Computed values

| Crystal | Space group | Functional | Lowest cell-doubling phonon frequency (r2SCAN, negative if imaginary) [cm-1] | r2SCAN wavenumber of the highest optical mode at Γ excluding the non-analytical term [cm-1] | Phonon ω_max (r2SCAN+vdW) [cm-1] | Largest imaginary phonon frequency from dispersion-corrected r2SCAN (given as negative, 0 if none) [cm-1] | Frequency of the lowest-lying optic mode at the Brillouin-zone centre from r2SCAN with van der Waals interactions (negative when imaginary) [cm-1] | Wavenumber of the octahedral tilting phonon from r2SCAN with van der Waals interactions (negative when imaginary) [cm-1] |
|---|---|---|---|---|---|---|---|---|
| Cs2LiLuI6 | Fm-3m | r2SCAN+rVV10, harmonic | -10 | 190 | 220 | -12 | -12 | -12.0 |